Task: estimate the r2SCAN meta-GGA result for tetragonal Ru2ZrGa (space group P4/mmm).
Answer: second-order elastic constant C11 300 GPa, second-order elastic constant C12 171 GPa, second-order elastic constant C13 146 GPa, second-order elastic constant C33 330 GPa, second-order elastic constant C44 87.8 GPa and second-order elastic constant C66 109 GPa